DFT results

| Crystal | Symmetry | Case | Method | Sommerfeld parameter γ [mJ/(mol K²)] |
|---|---|---|---|---|
| Co3Pd2Ge3 | P3m1 | lattice fixed to that of Co3Pd2Ni3 | PBEsol+DMFT | 24.232 |
| Sc3FeGa3Sn2 | P-62m | (10-10) surface, 6.0 Å film | PBEsol+DMFT | 13.068 |